Computed values

- C6H4Br2O2Se (Pc): MS0 (remark: doubtful) effective mass of electrons 1.22 mₑ
- Ni5SiP (P4/mmm): r²SCAN Ni–P nearest-neighbor distance 2.22 Å, first-neighbor distance r(Ni–Ni) 2.45 Å, Ni–Si nearest-neighbor distance 2.45 Å
- FeTlO3 (121) surface (Pnma): r2SCAN+U surface ionization energy 6.44 eV
- CaMgIr4 (F-43m): r²SCAN wavelength at the reflectance minimum 540 nm, reflectance at the dip minimum 65 %
- CdCl2 on BiITe: HSE06 with r2SCAN's spin-orbit shift calculated band gap E_g of BiITe 1.17 eV, calculated band gap E_g of CdCl2 5.39 eV
- CuYO3 (Pnma): r²SCAN average longitudinal optical (LO) phonon energy 50 meV
- PtRu6Ta5 (010) surface (Immm), 10.2 Å thick: r²SCAN work function Φ 4.04 eV
- Ni7Ti6 (R-3m): r²SCAN rigidity modulus 87 GPa, Young's modulus 225 GPa